compound	symmetry	theory	result
trigonal NbPt4SSe9	P3m1, #156	r2SCAN+rVV10	volume of the conventional unit cell (15 atoms) 325.3 Å³
tetragonal nickel tantalum oxide NiTa2O6	P42/mnm, #136	rVV10	volume of the conventional unit cell (18 atoms) 210.8 Å³
antifluorite Mg2Pb	-	r2SCAN	volume of the conventional unit cell (12 atoms) 317.7 Å³
eta-W3Mn3C	-	r2SCAN	volume of the conventional unit cell 1429 Å³; number of atoms in the cell 112